DFT (r2SCAN) run on Ca2AuGa (Amm2) finished: unit cell volume = 206.2 Å³, number of atoms in the cell = 8
DFT (r2SCAN) run on Ti2GeSiO8 (I-4) finished: volume of the conventional unit cell = 220.5 Å³, number of formula units Z = 2